DFT results

## Li5BiS4 [Immm]
BSE on r2SCAN results
linear dichroism of the S K edge: 0.27 Mb
depth of the S K edge's first peak under the conduction band by the Bethe-Salpeter equation: 0.3 eV